{"compound": "BaCuPuTe4", "space_group": "P21/m", "method": "r2SCAN+rVV10", "unit-cell volume (Z = 2) [Å³]": 434.6}